Simulation summary

At the r2SCAN meta-GGA level, KPt₅Ge₂ in Immm shows a states at Fermi level with spin-orbit coupling of 0.38 per eV per atom.

At the r2SCAN meta-GGA level, Sc₂HfGe₂ in P4/mbm shows a states at Fermi level with spin-orbit coupling of 0.83 per eV per atom.

According to r2SCAN meta-GGA, Pd₈P₂Te in C2/m has a states at Fermi level with spin-orbit coupling of 0.37 per eV per atom.

According to r2SCAN meta-GGA, LaRhSn₅ in P4/mmm has a states at Fermi level with spin-orbit coupling of 0.55 per eV per atom.

At the r2SCAN meta-GGA level, Ti₂W in P2₁/m shows a states at Fermi level with spin-orbit coupling of 1.21 per eV per atom and a cohesive energy with spin-orbit coupling of 5.58 eV/atom.

According to r2SCAN meta-GGA, Ca₂Pt₇CuP₃ in I-4m2 has a states at Fermi level with spin-orbit coupling of 0.35 per eV per atom and a cohesive energy with spin-orbit coupling of 4.99 eV/atom.

At the r2SCAN meta-GGA level, Sc2FeIrGa4 in Amm2 shows a states at Fermi level with spin-orbit coupling of 0.51 per eV per atom.

According to r2SCAN meta-GGA, SrPt4B in P6/mmm has a states at Fermi level with spin-orbit coupling of 0.44 per eV per atom.

At the r2SCAN meta-GGA level, CoRh₂Ir₂ in Immm shows a states at Fermi level with spin-orbit coupling of 1.09 per eV per atom and a cohesive energy with spin-orbit coupling of 5.58 eV/atom.

At the r2SCAN meta-GGA level, SrY₂Ir₉ in R-3m shows a states at Fermi level with spin-orbit coupling of 0.92 per eV per atom.

At the r2SCAN meta-GGA level, Sr2PdPt3As4 in P-4m2 shows a states at Fermi level with spin-orbit coupling of 0.57 per eV per atom.

At the r2SCAN meta-GGA level, LaAuH in P4/nmm shows a states at Fermi level with spin-orbit coupling of 0.49 per eV per atom.